DFT results

Cu(100)/AlAs(100) junction by r2SCAN+rVV10 => shortest film–substrate distance 2.38 Å, interface dipole Δ -1.36 eV